Calculated properties

At the PW91 level, antifluorite dirubidium selenide [Fm3̄m, cubic] shows a unit-cell volume of 512.8 Å³ and a number of atoms in the cell of 12.
According to r2SCAN+rVV10, CsAgAl₂Br₈ [P3̄, trigonal] has a unit-cell volume (12 atoms) of 377.3 Å³ and a volume per atom of 31.44 Å³.
At the r2SCAN+rVV10 level, BaHfSe₃ [Cmcm, orthorhombic] shows a unit-cell volume (20 atoms) of 539.2 Å³.
According to optB88-vdW, ReSTe [P6₃mc, hexagonal] has a unit-cell volume of 129.9 Å³ and a number of formula units Z of 2.